Calculations on Be2SiO4 in R-3 (at 600 K) with DFT-r2SCAN yield a wavenumber below which modes carry 50% of the heat in a polycrystal with 100 nm grains of 169 cm⁻¹ and a wavenumber below which modes carry 90% of the heat in a polycrystal with 100 nm grains of 400 cm⁻¹.
Calculations on AlZnON in Pmc2_1 with DFT-r2SCAN yield an optical dielectric constant of 4.20, an ε_ion of 4.88, a refractive index (RI) of 2.05, a refractive index anisotropy (Δn) of 0.012, a sub-bandgap reflectance of 0.118 and an electronic polarizability αe of 5.47 Å³ per formula unit.
Calculations on conduction-band electrons in BiTeSe3 in P2_1/m with r2SCAN with spin–orbit coupling (remark: The undoped crystal's own electrons and holes change the coefficient by 10 μV/K or more up to 10²¹ per cm³ at 300 K, up to 10²¹ at 600 K and up to 10²¹ at 900 K, and the second set's often at heavier doping and lower temperature too. Those values hang on the overlap, and on giving electrons and holes the same relaxation time. r2SCAN can close a real gap. HSE06 gives these bands no gap) yield a Seebeck coefficient at 300 K and a carrier concentration of 1e+18 cm⁻³ of -1 μV/K, a Seebeck coefficient at 300 K and a carrier concentration of 1e+19 cm⁻³ of -1 μV/K, a Seebeck coefficient at 300 K and a carrier concentration of 1e+20 cm⁻³ of -2 μV/K and a Seebeck coefficient at 300 K and a carrier concentration of 1e+21 cm⁻³ of -5 μV/K.
With DFT-r2SCAN, we obtain for Ti2Zr3Si3 in P6_3/mcm a bulk elastic modulus of 139 GPa.
With r2SCAN+rVV10, we obtain for Ca3BaBr8 in R-3m an exfoliation energy normalised by in-plane area of 10.0 meV/Å^2, an exfoliation energy of 57 meV per atom, a monolayer ionization potential of 7.88 eV and an E_vac − E_CBM (monolayer) of 2.50 eV.
Calculations on CdBa2O3 in C2/c with DFT-r2SCAN yield a net magnetic moment μ of 0.00 Bohr magnetons per atom.
Calculations on Zn2GeON2 in I-4m2 (temperature: 300, grain: 20) with Boltzmann equation in r2SCAN yield a BTE-calculated mean phonon thermal conductivity κph at 300 K using the r²SCAN functional of 51.73 W/m·K, a worst-direction phonon thermal conductivity kph at 300 K (Boltzmann transport, r2SCAN) of 42.20 W/m·K, an anisotropy factor κ_lat(max)/κ_lat(min) at T = 300 K from the BTE with the r2SCAN meta-GGA of 1.34, a mean relative phonon linewidth at 300 K (BTE, r2SCAN) of 0.60 %, an off-diagonal share of the lattice thermal conductivity at 300 K from r2SCAN Boltzmann transport of 0.27 % and a direction-averaged κL (r2SCAN, 300 K, 20 nm grains) of 9.2 W/m·K.
Calculations on hole-type charge carriers in UNa2O4 in Pbam with r2SCAN with spin–orbit coupling yield a maximum power factor per unit relaxation time (PF/τ) at 300 K of 6.6 ×10¹⁰ W/(m K² s), a maximum power factor per unit relaxation time (PF/τ) at 600 K of 14 ×10¹⁰ W/(m K² s) and a maximum power factor per unit relaxation time (PF/τ) at 900 K of 18 ×10¹⁰ W/(m K² s).
Calculations on BaO2 in Pa-3 with DFT-HSE06 yield a theoretical electronic band gap of 4.42 eV.
With r2SCAN+rVV10 with HSE06 band edges, we obtain for R-3m MgCN2(01-12) on F-43m ZnTe(100) a valence band offset of MgCN2 with respect to ZnTe of -2.01 eV and a conduction band offset of MgCN2 with respect to ZnTe of 0.99 eV.
With DFT-r2SCAN, we obtain for Ag3PtBa4 in Pmm2 (remark: metallic, and in good metals electrons carry most of the heat) a Pugh's ratio B/G of 2.14, a vl of 2.62 km s⁻¹, a transverse speed of sound of 1.40 km s⁻¹, a mean sound speed of 1.57 km s⁻¹, a Debye temperature TD of 144 K and a glass limit of κ_lat of 0.29 W/m·K.
With DFT-r2SCAN, we obtain for TaAlBaO5 in C2/c a hole mass 7° off the bc-plane normal of 1.1 m_0, a hole eff. mass (b direction) of 4.4 m_0 and a hole effective mass at 7° from the c axis of 4.7 m_0.
Calculations on BaFeMo2O8 in C2/m with r2SCAN+U yield an E_hull of 39 meV per atom and a density ρ of 4.15 g/cm^3.
With r2SCAN+rVV10 with HSE06 band edges, we obtain for the zinc germanium nitride (100) (Pna2_1)/bismuth vanadate (110) (C2/c) heterointerface, coincidence cell 4 a valence band offset of ZnGeN2 with respect to BiVO4 of 0.591 eV and a conduction band offset of ZnGeN2 with respect to BiVO4 of 0.717 eV.
With r2SCAN+rVV10 with HSE06 band edges, we obtain for the osmium(0001) (P6_3/mmc)/scandium aluminate (100) (Pnma) interface (remark: this method failed a lab check: a barrier's change between two metals on one substrate) a ΦBn of 2.63 eV and a ΦBp of 3.90 eV.
Calculations on AlRhLa2 in Amm2 with DFT-r2SCAN yield an elastic constant C11 of 67.2 GPa, an elastic constant C12 of 36.8 GPa, an elastic constant C13 of 54.3 GPa, an elastic constant C22 of 75.1 GPa, an elastic constant C23 of 53.6 GPa and an elastic constant C33 of 87.0 GPa.
With DFT-r2SCAN, we obtain for Mn6Co5LiSi12N24 in P1 an E_form of -0.90 eV atom⁻¹.
With DFT-r2SCAN, we obtain for Zn6CuIr5 in Cmmm an unscreened Drude plasma frequency ħω_p of 5.19 eV, an unscreened plasma energy (minimum over polarisation directions) of 4.33 eV, a first (lowest) plasmon energy of 19.93 eV, a localized surface plasmon resonance quality factor −ε1/ε2 at 633 nm of 0.26, a solar energy absorption of an opaque layer of 37 % and a T_vis of a 10 nm film of 28 %.
With DFT-r2SCAN, we obtain for an AlZn2Rh4Ti(101) slab in P4/mmm (top layer half a plane of Zn, then 2 Rh) a surface energy γ̄ (mean of top and bottom surfaces) of 2.52 J/m² and an isotropic part of the mean tensile surface stress of 2.2 N/m.
With DFT-r2SCAN, we obtain for NdNaO2 in I4_1/amd (at 600 kelvin) a wavenumber below which modes carry 50% of the heat in a polycrystal with 100 nm grains of 79 cm⁻¹ and a wavenumber below which modes carry 90% of the heat in a polycrystal with 100 nm grains of 312 cm⁻¹.
Calculations on SnTi2O6 in P-31m with DFT-PBEsol yield a volume of 10.8 Å^3/atom.
Calculations on Pb2CdSnSe4 in R-3m with DFT-HSE06 yield a theoretical lowest direct bandgap of 0.613 eV.
Calculations on Li2Bi2O2SSe in P4mm with rVV10 yield a lowest optical-branch frequency at the BZ center (negative for an imaginary mode) of 41.61 cm⁻¹.
With DFT-r2SCAN, we obtain for Pd7Ge2Sb in I4/mmm a DOS(EF) of 0.37 per eV per atom.